compound; symmetry; theory; permittivity at 633 nm (ε1); permittivity at 633 nm (ε2)
Zr5ZnGe3; P63/mcm; r2SCAN; 6.0; 18